{"compound": "amorphous Si0.61Ga0.39O1.805", "method": "r2SCAN+rVV10", "remark": "a learned potential made the glass; the cells have voids", "lattice vibrational entropy at room temperature [k_B per atom]": 1.97, "zero point energy E_ZP [meV atom⁻¹]": 92.7}
{"compound": "chalcopyrite MgSiAs2", "space_group": "No. 122", "method": "r2SCAN", "equilibrium volume at room temperature [Å³ per atom]": 23.55, "theoretical density at a temperature of 300 K [g/cm3]": 3.57, "static bulk modulus [GPa]": 65, "bulk modulus at 0 K [GPa]": 64, "bulk modulus at room temperature [GPa]": 63, "Cp at room temperature [J/(mol K)]": 88.8}
{"compound": "LiErGe", "space_group": "No. 189", "method": "r2SCAN", "isochoric heat capacity C_V at T = 50 K [J/(mol K)]": 21.3, "isochoric heat capacity C_V at T = 100 K [J/(mol K)]": 42.0, "isochoric heat capacity C_V at T = 200 K [J/(mol K)]": 60.9, "isochoric heat capacity C_V at T = 298 K [J/(mol K)]": 67.5, "isochoric heat capacity C_V at T = 600 K [J/(mol K)]": 72.9, "isochoric heat capacity C_V at T = 1000 K [J/(mol K)]": 74.1}
{"compound": "LaRhP", "space_group": "No. 109", "method": "r2SCAN", "isochoric heat capacity C_V at T = 50 K [J/(mol K)]": 27.3, "isochoric heat capacity C_V at T = 100 K [J/(mol K)]": 50.1, "isochoric heat capacity C_V at T = 200 K [J/(mol K)]": 66.0, "isochoric heat capacity C_V at T = 298 K [J/(mol K)]": 70.5, "isochoric heat capacity C_V at T = 600 K [J/(mol K)]": 73.8, "isochoric heat capacity C_V at T = 1000 K [J/(mol K)]": 74.4}
{"compound": "NiBiTe", "space_group": "No. 156", "system": "(11-20) surface, 4.0-Å-thick slab", "method": "PBEsol+DMFT", "electronic specific heat coefficient C_el/T [mJ/(mol K²)]": 7.161}
{"compound": "Yb2NiRuO6", "space_group": "C2/m", "method": "r2SCAN+U", "E_above_hull [meV atom⁻¹]": 83, "density of states at the Fermi level [per eV per atom]": 0.89, "γ_band [mJ/(mol K²)]": 21.0, "theoretical density [g/cm3]": 8.81, "ΔE_f with SOC [eV per atom]": -2.370}
{"compound": "La8RuAu2", "space_group": "C2/m", "method": "r2SCAN", "E_above_hull [meV atom⁻¹]": 53, "cohesive energy E_c [eV per atom]": 4.46, "density of states at the Fermi level [per eV per atom]": 0.97, "γ_band [mJ/(mol K²)]": 25.1, "theoretical density [g/cm3]": 7.77, "ΔE_f with SOC [eV per atom]": -0.414}
{"compound": "Ca2Cu3ZnP4", "space_group": "No. 115", "method": "r2SCAN", "E_above_hull [meV atom⁻¹]": 81, "cohesive energy E_c [eV per atom]": 3.72, "density of states at the Fermi level [per eV per atom]": 0.12, "γ_band [mJ/(mol K²)]": 2.9, "theoretical density [g/cm3]": 4.70}
{"compound": "Mg(NH3)2Cl2", "space_group": "No. 74", "method": "r2SCAN+rVV10", "isochoric heat capacity C_V at T = 50 K [J/(mol K)]": 35, "isochoric heat capacity C_V at T = 100 K [J/(mol K)]": 84, "isochoric heat capacity C_V at T = 200 K [J/(mol K)]": 129, "isochoric heat capacity C_V at T = 298 K [J/(mol K)]": 151, "isochoric heat capacity C_V at T = 600 K [J/(mol K)]": 186, "isochoric heat capacity C_V at T = 1000 K [J/(mol K)]": 214}
{"compound": "Fe3N", "space_group": "No. 20", "method": "r2SCAN", "E_above_hull [meV atom⁻¹]": 76, "cohesive energy E_c [eV per atom]": 4.71, "density of states at the Fermi level [per eV per atom]": 0.44, "γ_band [mJ/(mol K²)]": 4.16, "theoretical density [g/cm3]": 7.20, "measured": "Fe3N (P6322): density 7.36 g/cm³"}
{"compound": "NiAu2As2", "space_group": "No. 10", "method": "PET-MAD, harmonic, at constant volume, on a structure that the potential relaxed and DFT didn't", "constant-volume heat capacity C_V at 298 K (MLIP, harmonic approximation) [J/(mol K)]": 118.0}
{"compound": "TiSn", "space_group": "No. 62", "method": "r2SCAN", "E_above_hull [meV atom⁻¹]": 181, "cohesive energy E_c [eV per atom]": 4.16, "density of states at the Fermi level [per eV per atom]": 0.31, "γ_band [mJ/(mol K²)]": 1.46, "theoretical density [g/cm3]": 6.85, "ΔE_f with SOC [eV per atom]": -0.188}
{"compound": "IrSbAs", "space_group": "No. 14", "method": "r2SCAN", "lowest optical phonon frequency at Γ (imaginary shown as negative) [cm-1]": 90.73, "coefficient of linear expansion at room temperature averaged over the three principal axes [10⁻⁶/K]": 6.060, "Grüneisen coefficient at a temperature of 300 K": 1.400, "C_p at room temperature [J/(mol K)]": 70.62, "entropy at 298.15 K [J/(mol K)]": 93.42}
{"compound": "MgAl2Se4", "space_group": "P-42m", "method": "r2SCAN", "lowest optical phonon frequency at Γ (imaginary shown as negative) [cm-1]": 94.87, "coefficient of linear expansion at room temperature averaged over the three principal axes [10⁻⁶/K]": 6.462, "Grüneisen coefficient at a temperature of 300 K": 0.574, "C_p at room temperature [J/(mol K)]": 158.27, "entropy at 298.15 K [J/(mol K)]": 218.47}
{"compound": "Ca5Ag2Al", "space_group": "No. 140", "method": "r2SCAN", "E_above_hull [meV atom⁻¹]": 0.0, "cohesive energy E_c [eV per atom]": 2.72, "density of states at the Fermi level [per eV per atom]": 0.58, "γ_band [mJ/(mol K²)]": 10.96, "theoretical density [g/cm3]": 3.08}
{"compound": "Sr2Mn2Si2C", "space_group": "No. 12", "method": "r2SCAN", "E_above_hull [meV atom⁻¹]": 98, "cohesive energy E_c [eV per atom]": 4.16, "density of states at the Fermi level [per eV per atom]": 0.19, "γ_band [mJ/(mol K²)]": 3.08, "theoretical density [g/cm3]": 4.36}